{"compound": "In4PdPt3", "space_group": "R3, No. 146", "method": "DFT (r2SCAN)", "states at the Fermi level per eV per atom of its element (Pd 4d)": 0.16, "states at the Fermi level per eV per atom of its element (Pt 5d)": 0.21, "states at the Fermi level per eV per atom of its element (In 5s)": 0.069, "states at the Fermi level per eV per atom of its element (In 5p)": 0.24}
{"compound": "Ag2Ga6In", "space_group": "C2/m, No. 12", "method": "DFT (r2SCAN)", "states at the Fermi level per eV per atom of its element (Ag 4d)": 0.065, "states at the Fermi level per eV per atom of its element (In 5s)": 0.083, "states at the Fermi level per eV per atom of its element (In 5p)": 0.25, "states at the Fermi level per eV per atom of its element (Ga 4s)": 0.066, "states at the Fermi level per eV per atom of its element (Ga 4p)": 0.32}
{"compound": "Sr2PdAuN", "space_group": "P4/mmm", "method": "DFT (r2SCAN)", "states at the Fermi level per eV per atom of its element (Sr 4d)": 0.36, "states at the Fermi level per eV per atom of its element (Pd 4d)": 0.47, "states at the Fermi level per eV per atom of its element (Au 5d)": 0.016, "states at the Fermi level per eV per atom of its element (N 2p)": 0.53}
{"compound": "C2Nb4SeSn", "space_group": "P-6m2, No. 187", "method": "DFT (r2SCAN)", "states at the Fermi level per eV per atom of its element (Nb 4d)": 0.63, "states at the Fermi level per eV per atom of its element (Sn 5s)": 0.028, "states at the Fermi level per eV per atom of its element (Sn 5p)": 0.21, "states at the Fermi level per eV per atom of its element (C 2p)": 0.073, "states at the Fermi level per eV per atom of its element (Se 4p)": 0.090}
{"compound": "Hf6GeSb2", "space_group": "P-62m", "method": "DFT (r2SCAN)", "states at the Fermi level per eV per atom of its element (Hf 5d)": 0.38, "states at the Fermi level per eV per atom of its element (Ge 4s)": 0.008, "states at the Fermi level per eV per atom of its element (Ge 4p)": 0.047, "states at the Fermi level per eV per atom of its element (Sb 5s)": 0.004, "states at the Fermi level per eV per atom of its element (Sb 5p)": 0.053}
{"compound": "MgPd3", "space_group": "I4/mmm, No. 139", "method": "DFT (r2SCAN)", "states at the Fermi level per eV per atom of its element (Pd 4d)": 0.50}
{"compound": "CaLa2Mg", "space_group": "P4/mmm, No. 123", "method": "DFT (r2SCAN)", "states at the Fermi level per eV per atom of its element (Ca 3d)": 0.54, "states at the Fermi level per eV per atom of its element (La 5d)": 1.23, "states at the Fermi level per eV per atom of its element (La 4f)": 0.11}
{"compound": "Ga4La2RhSn2", "space_group": "I4/mmm, No. 139", "method": "DFT (r2SCAN)", "states at the Fermi level per eV per atom of its element (La 5d)": 0.53, "states at the Fermi level per eV per atom of its element (La 4f)": 0.16, "states at the Fermi level per eV per atom of its element (Rh 4d)": 0.50, "states at the Fermi level per eV per atom of its element (Ga 4s)": 0.083, "states at the Fermi level per eV per atom of its element (Ga 4p)": 0.22, "states at the Fermi level per eV per atom of its element (Sn 5s)": 0.054}
{"compound": "In3Y4", "space_group": "R-3, No. 148", "method": "DFT (r2SCAN)", "states at the Fermi level per eV per atom of its element (Y 4d)": 0.98, "states at the Fermi level per eV per atom of its element (In 5s)": 0.024, "states at the Fermi level per eV per atom of its element (In 5p)": 0.32}
{"compound": "Co2SiZr2", "space_group": "C2/c, No. 15", "method": "DFT (r2SCAN)", "states at the Fermi level per eV per atom of its element (Zr 4d)": 1.10, "states at the Fermi level per eV per atom of its element (Co 3d)": 0.78, "states at the Fermi level per eV per atom of its element (Si 3p)": 0.34}
{"compound": "Y3SbSe2", "space_group": "Immm", "method": "r²SCAN+rVV10", "states at the Fermi level per eV per atom of its element (Y 4d)": 0.70, "states at the Fermi level per eV per atom of its element (Sb 5s)": 0.006, "states at the Fermi level per eV per atom of its element (Sb 5p)": 0.11, "states at the Fermi level per eV per atom of its element (Se 4p)": 0.068}
{"compound": "LaSr2Zn9", "space_group": "R-3m, No. 166", "method": "DFT (r2SCAN)", "states at the Fermi level per eV per atom of its element (Sr 4d)": 0.81, "states at the Fermi level per eV per atom of its element (La 5d)": 1.02, "states at the Fermi level per eV per atom of its element (La 4f)": 0.15, "states at the Fermi level per eV per atom of its element (Zn 3d)": 0.009}
{"compound": "CuPd5Y2", "space_group": "Pbam, No. 55", "method": "DFT (r2SCAN)", "states at the Fermi level per eV per atom of its element (Y 4d)": 0.24, "states at the Fermi level per eV per atom of its element (Pd 4d)": 0.036, "states at the Fermi level per eV per atom of its element (Cu 3d)": 0.017}
{"compound": "Sr3Fe2PdO9", "space_group": "P-3m1", "method": "r²SCAN+U", "states at the Fermi level per eV per atom of its element (Sr 4d)": 0.035, "states at the Fermi level per eV per atom of its element (Fe 3d)": 0.089, "states at the Fermi level per eV per atom of its element (Pd 4d)": 1.04, "states at the Fermi level per eV per atom of its element (O 2p)": 0.33}
{"compound": "O9RhRu2Sr3", "space_group": "P-3m1, No. 164", "method": "DFT (r2SCAN)", "states at the Fermi level per eV per atom of its element (Sr 4d)": 0.021, "states at the Fermi level per eV per atom of its element (Rh 4d)": 0.47, "states at the Fermi level per eV per atom of its element (Ru 4d)": 0.73, "states at the Fermi level per eV per atom of its element (O 2p)": 0.088}
{"compound": "Ag4PtSc5", "space_group": "P4/mmm, No. 123", "method": "DFT (r2SCAN)", "states at the Fermi level per eV per atom of its element (Sc 3d)": 0.83, "states at the Fermi level per eV per atom of its element (Pt 5d)": 0.20, "states at the Fermi level per eV per atom of its element (Ag 4d)": 0.065}
{"compound": "Mg3Rh3Zr", "space_group": "Cmmm, No. 65", "method": "DFT (r2SCAN)", "states at the Fermi level per eV per atom of its element (Zr 4d)": 0.58, "states at the Fermi level per eV per atom of its element (Rh 4d)": 0.21}
{"compound": "FeIn4Mg", "space_group": "Pmma, No. 51", "method": "DFT (r2SCAN)", "states at the Fermi level per eV per atom of its element (Fe 3d)": 0.74, "states at the Fermi level per eV per atom of its element (In 5s)": 0.048, "states at the Fermi level per eV per atom of its element (In 5p)": 0.21}
{"compound": "Ba3Mg4Ga4", "space_group": "Immm", "method": "DFT (r2SCAN)", "states at the Fermi level per eV per atom of its element (Ba 5d)": 0.77, "states at the Fermi level per eV per atom of its element (Ga 4s)": 0.016, "states at the Fermi level per eV per atom of its element (Ga 4p)": 1.20}
{"compound": "P2Pt7Sc", "space_group": "I4/mmm, No. 139", "method": "DFT (r2SCAN)", "states at the Fermi level per eV per atom of its element (Sc 3d)": 0.15, "states at the Fermi level per eV per atom of its element (Pt 5d)": 0.18, "states at the Fermi level per eV per atom of its element (P 3p)": 0.23}
{"compound": "Ag2PdY8", "space_group": "C2/m, No. 12", "method": "DFT (r2SCAN)", "states at the Fermi level per eV per atom of its element (Y 4d)": 0.90, "states at the Fermi level per eV per atom of its element (Pd 4d)": 0.34, "states at the Fermi level per eV per atom of its element (Ag 4d)": 0.051}
{"compound": "RhTi4Zn", "space_group": "P4/mmm, No. 123", "method": "DFT (r2SCAN)", "states at the Fermi level per eV per atom of its element (Ti 3d)": 0.64, "states at the Fermi level per eV per atom of its element (Rh 4d)": 0.33, "states at the Fermi level per eV per atom of its element (Zn 3d)": 0.015}
{"compound": "AgCuS4", "space_group": "P2/c", "method": "DFT (r2SCAN)", "states at the Fermi level per eV per atom of its element (Ag 4d)": 0.018, "states at the Fermi level per eV per atom of its element (Cu 3d)": 0.042, "states at the Fermi level per eV per atom of its element (S 3p)": 0.050}
{"compound": "CoLa3Pt", "space_group": "P21/c, No. 14", "method": "DFT (r2SCAN)", "states at the Fermi level per eV per atom of its element (La 5d)": 0.76, "states at the Fermi level per eV per atom of its element (La 4f)": 0.086, "states at the Fermi level per eV per atom of its element (Co 3d)": 0.43, "states at the Fermi level per eV per atom of its element (Pt 5d)": 0.13}
{"compound": "LaMg4Ir", "space_group": "Pmma", "method": "DFT (r2SCAN)", "states at the Fermi level per eV per atom of its element (La 5d)": 0.94, "states at the Fermi level per eV per atom of its element (La 4f)": 0.093, "states at the Fermi level per eV per atom of its element (Ir 5d)": 0.32}
{"compound": "In2IrMg4Ni", "space_group": "P-6m2, No. 187", "method": "DFT (r2SCAN)", "states at the Fermi level per eV per atom of its element (Ni 3d)": 0.60, "states at the Fermi level per eV per atom of its element (Ir 5d)": 0.54, "states at the Fermi level per eV per atom of its element (In 5s)": 0.066, "states at the Fermi level per eV per atom of its element (In 5p)": 0.78}
{"compound": "Pt8Ga2As", "space_group": "P4/mmm", "method": "DFT (r2SCAN)", "states at the Fermi level per eV per atom of its element (Pt 5d)": 0.59, "states at the Fermi level per eV per atom of its element (Ga 4s)": 0.062, "states at the Fermi level per eV per atom of its element (Ga 4p)": 0.063, "states at the Fermi level per eV per atom of its element (As 4s)": 0.005, "states at the Fermi level per eV per atom of its element (As 4p)": 0.091}
{"compound": "AgAu4", "space_group": "Immm", "method": "DFT (r2SCAN)", "states at the Fermi level per eV per atom of its element (Ag 4d)": 0.046, "states at the Fermi level per eV per atom of its element (Au 5d)": 0.075}
{"compound": "Pd3Ga7", "space_group": "Im-3m", "method": "DFT (r2SCAN)", "states at the Fermi level per eV per atom of its element (Pd 4d)": 0.085, "states at the Fermi level per eV per atom of its element (Ga 4s)": 0.051, "states at the Fermi level per eV per atom of its element (Ga 4p)": 0.19}
{"compound": "Pd4Sb3Sr2", "space_group": "Cmce, No. 64", "method": "DFT (r2SCAN)", "states at the Fermi level per eV per atom of its element (Sr 4d)": 0.22, "states at the Fermi level per eV per atom of its element (Pd 4d)": 0.24, "states at the Fermi level per eV per atom of its element (Sb 5s)": 0.044, "states at the Fermi level per eV per atom of its element (Sb 5p)": 0.43}
{"compound": "AsBiSb2Y4", "space_group": "P2/m, No. 10", "method": "r²SCAN+rVV10", "states at the Fermi level per eV per atom of its element (Y 4d)": 0.13, "states at the Fermi level per eV per atom of its element (Bi 6s)": 0.00, "states at the Fermi level per eV per atom of its element (Bi 6p)": 0.085, "states at the Fermi level per eV per atom of its element (Sb 5s)": 0.00, "states at the Fermi level per eV per atom of its element (Sb 5p)": 0.086, "states at the Fermi level per eV per atom of its element (As 4s)": 0.00}
{"compound": "RhAg3Zn4", "space_group": "P4/mmm", "method": "DFT (r2SCAN)", "states at the Fermi level per eV per atom of its element (Rh 4d)": 0.40, "states at the Fermi level per eV per atom of its element (Ag 4d)": 0.036, "states at the Fermi level per eV per atom of its element (Zn 3d)": 0.007}